Simulation summary

Calculations on Nb2MoAl12 (space group No. 8) with r2SCAN meta-GGA yield a volume of the conventional unit cell (30 atoms) of 494.1 Å³.